Computed values

A15 Mo3Si (Pm-3n) by r2SCAN -> interband ε2 (3 eV) 24, interband ε2 (5 eV) 12
W2SeS3 (Pm, monoclinic), selenium vacancy, at the defect's most favorable μ limit by r2SCAN+rVV10 with HSE06 band edges -> formation energy with Fermi level at valence band top (charge 0) 1.81 eV, formation energy with Fermi level at valence band top (charge -1) 2.85 eV, formation energy with Fermi level at valence band top (charge -2) 4.44 eV
Co4Sc5Si10 (P4/mbm, tetragonal) by PBEsol -> electron phonon coupling lambda 0.55, three lowest branches share of lambda 16 %, superconducting temperature 2.3 K, superconducting temperature anisotropic 2.8 K, superconducting temperature by McMillan's formula 2.6 K, superconducting temperature by Allen and Dynes formula 2.7 K [lab value: superconducting temperature 5 K (tP38 (Co4Sc5Si10 type))]
In2RhSc (Cmcm, orthorhombic) by r2SCAN -> mean interband ε2 from 800 to 2500 nm 22
InGeP (P3m1) by B1WC -> onset of strong absorption (10 per μm) 2.219 eV, reflectance at 589 nm 35.91 %, refractive index at 589 nm 3.957, extinction coefficient at 589 nm 0.350, refractive index at 193 nm 1.461, extinction coefficient at 193 nm 2.772
ThCs2Br5Cl (I4mm, tetragonal) by r2SCAN+rVV10 -> mean on site force constant (Cs) 16 N/m, mean on site force constant (Th) 229 N/m, mean on site force constant (Br) 55 N/m, mean on site force constant (Cl) 57 N/m
zinc-blende ZnSe, migration of the lithium interstitial, 1+ charge state by HSE06 (remark: this method missed its lab check) -> migration barrier (in all three dimensions) 0.48 eV
VSr2S4 (Pnma, orthorhombic) by r2SCAN -> field gradient Vzz (V) 4.35 ×10²¹ V/m², field gradient's asymmetry (V) 0.46, quadrupole coupling size (V) 5.47 MHz, highest NQR line (V) 1.15 MHz
TiMgCu2Se4 (I-42m, tetragonal), holes by r2SCAN+SOC (remark: The undoped crystal's own electrons and holes change the coefficient by 10 μV/K or more up to 10¹⁸ per cm³ at 600 K and up to 10¹⁹ at 900 K, and the second set's often at heavier doping and lower temperature too. Those values hang on the gap, and on giving electrons and holes the same relaxation time. r2SCAN usually makes a gap too narrow. HSE06 gives these bands a gap of 1.71 eV) -> highest power factor over relaxation time (300 K) 23 ×10¹⁰ W/(m K² s), highest power factor over relaxation time (600 K) 45 ×10¹⁰ W/(m K² s), highest power factor over relaxation time (900 K) 53 ×10¹⁰ W/(m K² s)
PrRh2Ge2 (I4/mmm) by r2SCAN -> unscreened plasma energy of free electrons 4.10 eV, least unscreened plasma energy over polarisations 3.37 eV, lowest plasmon 14.38 eV, plasmonic quality −ε1/ε2 at 633 nm 0.01, sunlight absorbed by an opaque piece 45 %, daylight through a 10 nm film 33 %
Co4Nb4Si7 (I4/mmm, tetragonal), (100) surface plane, 2 Si termination above Si by r2SCAN -> tensile surface stress averaged over directions 3.3 N/m
amorphous (In2O3)0.757(SnO2)0.108(Ga2O3)0.045(ZnO)0.09 by r2SCAN+rVV10 (remark: a learned potential made the glass) -> Cahill-Pohl minimum thermal conductivity at 300 K 0.90 W/(m K), Cahill-Pohl minimum thermal conductivity at high temperature 1.0 W/(m K), longitudinal speed of sound 4.99 km/s, transverse speed of sound 2.50 km/s